First-principles data

hybrid DFT (HSE06) predicts that the vacancy–nitrogen complex (V_Ga–N_O) in monoclinic gallia (remark: N_O–v_Ga can rearrange into a lower defect; v_Ga(+2) can rearrange into a lower defect; the host may rearrange around v_Ga(+2); v_Ga can rearrange into a lower defect) has a binding energy (Fermi level at the host's own trapped hole's level, positive = bound) of 5.90 eV.

DFT (r2SCAN) predicts that K4NaF6 in R-3c has a net magnetization of 0.063 T and a spin polarisation at the Fermi level of -100 %.

DFT (r2SCAN) gives LaPt4B in P6/mmm a lightness (L*) of 80, an a* of -1, a b* of 3 and a chroma in the CIE L*a*b* colour space of 4.

DFT (r2SCAN) predicts that SrHfSiO5 in C2/c has an elastic stiffness constant C46 of 24.4 GPa.